First-principles data

| crystal | symmetry | method | result |
|---|---|---|---|
| L12 TiCo3 | - | PBEsol+DMFT at 600 K with a fixed double counting, paramagnetic | paramagnet's gap by DMFT 0.0 eV; mass enhancement by DMFT 1.6; electronic heat capacity coefficient γ by DMFT, per formula unit 23.1 mJ/(mol K²); largest instantaneous local moment along one axis by DMFT 1.48 μB; paramagnet's largest lasting local moment along one axis by DMFT 0.3 μB |
| WIBr2 | Cmcm, orthorhombic | r²SCAN+U | formation energy -0.50 eV/atom |